Computed values

HfIrGe (P63mc)
functional: DFT-HSE06
remark: doubtful: it includes the strain energy of another functional's geometry
formation energy: -0.89 eV per atom

GaSe (C2/m)
functional: r²SCAN+rVV10
formation energy: -0.60 eV per atom
lab value: GaSe (phase not stated): formation enthalpy -35 kcal/mol (298 K, combustion calorimetry)

Ti3Ta2Ru4Co (#99)
functional: DFT-HSE06
remark: doubtful: it includes the strain energy of another functional's geometry
formation energy: -0.59 eV per atom

NaSr4B3N6 (Im-3m)
functional: DFT-r2SCAN
formation energy: -1.26 eV per atom